{"formula": "ZrWO4", "sg": "I41/amd", "xc": "Boltzmann equation in r2SCAN+U", "wave-like tunneling fraction of the lattice thermal conductivity at 300 K from the Boltzmann transport equation with r2SCAN+U [%]": 7.70, "mode-averaged phonon linewidth normalized by frequency at 300 K in r2SCAN with a Hubbard U correction [%]": 2.4}